r2SCAN+rVV10 run on Y₂Te₅O₁₃ [P-1] finished: exfoliation energy (E_exf) = 46.8 meV/Å², E_exf per atom = 67 meV per atom, ionization potential of the 2D sheet = 5.85 eV
r2SCAN+rVV10 run on C10H8AgClN2 [C2/c] finished: exfoliation energy (E_exf) = 18.6 meV/Å², E_exf per atom = 28 meV per atom, ionization potential of the 2D sheet = 4.48 eV, monolayer electron affinity = 3.15 eV
r2SCAN+rVV10 run on UCl₂F [Cmcm] finished: exfoliation energy (E_exf) = 9.2 meV/Å², E_exf per atom = 37 meV per atom, exfoliation energy from a more stable stacking = 13.8 meV/Å²
r2SCAN+rVV10 run on C₁₂H₁₂Br₂CdN₂O₂ [P-1] finished: exfoliation energy (E_exf) = 20.5 meV/Å², E_exf per atom = 26 meV per atom, ionization potential of the 2D sheet = 5.22 eV, monolayer electron affinity = 2.39 eV